Calculated properties

With DFT-PBE, we obtain for InBAl₂N₄ (Pm) a volume of the unit cell (Z = 1) of 85.04 Å³.

With TPSS, we obtain for wurtzite cadmium oxide a volume of the unit cell (Z = 2) of 67.23 Å³.

Calculations on Fe₃NiP₂ (Pmc2₁) with DFT (r2SCAN) yield a volume of the unit cell (Z = 2) of 131.3 Å³.

Calculations on Ti2Co3Al3 (P4mm) with MACE-MPA-0 (machine-learned potential) yield a volume of the unit cell of 107.6 Å³, a number of formula units Z of 1 and a volume per atom of 13.46 Å³.

Calculations on Fe₈Pt (I4/mmm) with DFT (r2SCAN) yield a volume of the unit cell of 220.3 Å³ and a number of atoms in the cell of 18.

With BLYP, we obtain for lithium orthovanadate (Pmn2₁) a volume of the unit cell of 181.6 Å³ and a number of formula units Z of 2.

With r2SCAN+U, we obtain for NaV₃O₇ (Pmn2₁) a volume of the unit cell of 275.4 Å³ and a number of formula units Z of 2.

Calculations on ordered Sn₀.₁Ge₀.₉ (I4̄) with DFT (r2SCAN) yield a volume of the unit cell (20 atoms) of 476.4 Å³ and a volume per atom of 23.82 Å³.

With DFT (r2SCAN), we obtain for Y₂HfCo (Pnma) a volume of the unit cell (16 atoms) of 377.9 Å³ and a volume per atom of 23.62 Å³.

Calculations on BeCd₂ZnTe₄ (Cm) with DFT (r2SCAN) yield a volume of the unit cell of 484.9 Å³ and a number of formula units Z of 2.

Calculations on ScInAl2N4 (Cmmm) with SevenNet-l3i5 (machine-learned potential) yield a volume of the unit cell of 169.4 Å³ and a number of formula units Z of 2.

With PET-OMAD-S (machine-learned potential), we obtain for rhombohedral germanium selenide a volume of the unit cell (hexagonal axes) of 132.0 Å³ and a number of atoms in the cell of 6.